Computed values

triclinic Cu16B15AsSe16S16 in P1, #1
functional: r2SCANh
calculated density: 5.00 g/cc

monoclinic ordered IrAsTe0.5Se0.5 in P21, #4
functional: MACE-MPA-0 (machine-learned potential)
cell volume per atom: 19.2 Å3/atom

orthorhombic VGdO3 in Pnma, #62
functional: PBEsol+U
highest polar LO phonon frequency: 652 1/cm

tetragonal Zn2LaGe2 in I4/mmm, #139
functional: DFT-r2SCAN
abs. cross section per particle volume (small sphere in water, 400–700 nm): 14 μm²/μm³
abs. cross section per particle volume (small sphere in water, 700–1350 nm): 3.4 μm²/μm³

La2O3-HfO2-ZrO2 glass (molar ratio 52.7:39.7:7.6)
functional: r2SCAN+rVV10
remark: a learned potential made the glass
constant-volume specific heat (harmonic approximation, 100 K): 0.155 J g⁻¹ K⁻¹
constant-volume specific heat (harmonic approximation, 150 K): 0.220 J g⁻¹ K⁻¹
constant-volume specific heat (harmonic approximation, 200 K): 0.264 J g⁻¹ K⁻¹
constant-volume specific heat (harmonic approximation, 250 K): 0.295 J g⁻¹ K⁻¹
constant-volume specific heat (harmonic approximation, 300 K): 0.316 J g⁻¹ K⁻¹
constant-volume specific heat (harmonic approximation, 400 K): 0.341 J g⁻¹ K⁻¹

monoclinic CuNaAsO4 in P21/c, #14
functional: r2SCAN+U
Bader volume averaged over Na sites: 8.3 Å³
Bader volume averaged over Cu sites: 9.9 Å³
Bader volume averaged over As sites: 7.4 Å³
Bader volume averaged over O sites: 14.6 Å³

Zr(0001) [P63/mmc] contact to BeTe(110) [F-43m]
functional: r2SCAN+rVV10 with HSE06 band edges
remark: this method failed a lab check: a barrier's change between two metals on one substrate
ΦBn: 0.968 eV
ΦBp: 1.42 eV

Sr2La6Cu7FeO20 in Pm
functional: r2SCAN+U
Vzz at the Fe nucleus: -1.76 ×10²¹ V/m²
ηQ(Fe): 0.72

orthorhombic ZrBiCuS4 in Imma, #74, at 1 GPa
functional: DFT-r2SCAN
longest center-to-vertex distance in the Zr coordination polyhedron: 2.607 Å
ΔV/V0: -1.347 %

hexagonal AlTa4C2S in P-6m2, #187
functional: DFT-r2SCAN
n(S 3p) per atom summed over filled states: 4.5
band center ε_3p − EF of occupied S states: -6.42 eV

orthorhombic Sc3As2 in Pnma, #62
functional: DFT-r2SCAN
reflectivity for light of wavelength 450 nm: 38 %
reflectivity for light of wavelength 550 nm: 33 %
reflectivity for light of wavelength 633 nm: 28 %
reflectivity for light of wavelength 650 nm: 28 %

monoclinic CrBiI6 in C2, #5
functional: r2SCAN+U+rVV10
absolute value of eQV_zz/h at the chromium nucleus: 1.78 MHz
maximum chromium nuclear quadrupole resonance (NQR) frequency: 0.888 MHz

orthorhombic PbTl2SiO4 in Pmn21, #31
functional: r2SCAN+rVV10
cell volume per atom: 18.5 Å3/atom

triclinic CoLaN3 in P-1, #2
functional: DFT-r2SCAN
elastic stiffness C24: -10.4 GPa
elastic stiffness C25: -2.2 GPa
elastic stiffness C26: -15.4 GPa
elastic stiffness C34: -0.6 GPa
elastic stiffness C35: -40.7 GPa
elastic stiffness C36: 7.1 GPa

ZnMnTeO6 in P-31c
functional: r2SCAN+U
net magnetization: 0.00 Bohr magnetons per atom

tetragonal Ca4AsS2Cl in I4/mmm, #139
functional: DFT-r2SCAN
cell volume per atom: 24.5 Å3/atom